Simulation summary

Formula & Symmetry & Theory & Resistivity times mean free path along worst axis [×10⁻¹⁶ Ω m²] \\
\hline
orthorhombic Rh₂Mg₂Ge & Immm, no. 71 & DFT-r2SCAN & 16.1 \\